Simulation summary

a-C58H42 (1.526 g/cm3) | r2SCAN+rVV10 (remark: a learned potential made the glass; this method failed its lab check; its conductivities tend to be low) | Allen–Feldman thermal conductivity κ_AF at T = 100 K: 0.318 W m⁻¹ K⁻¹ | Allen–Feldman thermal conductivity κ_AF at T = 150 K: 0.464 W m⁻¹ K⁻¹ | Allen–Feldman thermal conductivity κ_AF at T = 200 K: 0.588 W m⁻¹ K⁻¹ | Allen–Feldman thermal conductivity κ_AF at T = 250 K: 0.691 W m⁻¹ K⁻¹ | Allen–Feldman thermal conductivity κ_AF at T = 400 K: 0.911 W m⁻¹ K⁻¹ | Allen–Feldman thermal conductivity κ_AF at T = 500 K: 1.00 W m⁻¹ K⁻¹
monolayer Sb2Te3 on TiN(100) | r2SCAN+rVV10 | unrelaxed work of separation W_sep: 0.705 J m⁻² | interlayer spacing at the contact: 3.065 angstrom | WF of the contact: 2.823 eV | sheet-induced vacuum level shift: 1.233 eV
Sc4Pd2In5 (P2/m) | DFT (r2SCAN) | mean atomic volume: 21.3 Å3/atom
triclinic C32H40Cl4N2Pd (P-1, #2) | r2SCAN+rVV10 | convex hull distance ΔE_hull: 140 meV per atom | crystal binding energy relative to isolated atoms: 4.68 eV atom⁻¹ | crystal density: 1.55 g/cm3